DFT results

r2SCAN+rVV10 predicts that K3Mg2SnCl9 [P-3m1] has a ΔEf of -2.02 eV per atom.
SCAN gives tetragonal MgNa₂GeTe₄ [I-42m, No. 121] (remark: doubtful: it includes the strain energy of another functional's geometry) a ΔEf of -0.68 eV per atom.